Compound	System	Theory	Remark	Activation energy for migration in the (0 0 1) plane [eV]
4H-silicon carbide	Bᵢ migration, singly positive	CCSD(T) embedded in RPA+	this method missed its lab check	1.02